1. SnHf3CsSb4 (P6/mmm, no. 191): r2SCAN+rVV10 total magnetic moment per formula unit 0.00 μB
2. RuY2NaO6 (P21/c, no. 14): r2SCAN total magnetic moment per formula unit 0.00 μB
3. Mo3Cr2O12 (C2/c, no. 15): r2SCAN+U total magnetic moment per formula unit 0.00 μB
4. Th2Ac2BaO8 (R-3m, no. 166): r2SCAN total magnetic moment per formula unit 0.00 μB
5. CrVO3 (R32): PBE total magnetic moment per formula unit 0.00 μB
6. NiMn3 (I4/mmm, no. 139): r2SCAN total magnetic moment per formula unit 3.42 μB
7. CdY4S2 (Cmcm, no. 63): r2SCAN total magnetic moment per formula unit 0.00 μB
8. VO2H (I4/m, no. 87): PBEsol (remark: the magnetic order is undecided) total magnetic moment per formula unit 2.0 μB
9. ScRhP (Pnma): r2SCAN+rVV10 total magnetic moment per formula unit 0.00 μB
10. Co2Pt3 (I4/mmm): r2SCAN total magnetic moment per formula unit 5.26 μB
11. AlBiTi2O6 (R3, no. 146): PBE (remark: another spin order may be lower) total magnetic moment per formula unit 1.54 μB
12. CrSb3S8 (R-3m, no. 166): rev-vdW-DF2 total magnetic moment per formula unit 1.65 μB
13. C2CuN2Se2 (C2/m, no. 12): r2SCAN+D3(BJ) (remark: another spin order may be lower) total magnetic moment per formula unit 0.73 μB
14. K2VP2O8 (P-3, no. 147): r2SCAN+U (remark: the magnetic order is undecided) total magnetic moment per formula unit 1.00 μB
15. Cr2Cl3I3 (Amm2, no. 38): PBE (remark: another spin order may be lower) total magnetic moment per formula unit 6.0 μB
16. Rb3As2I9 (P-3m1, no. 164): r2SCAN+rVV10 total magnetic moment per formula unit 0.00 μB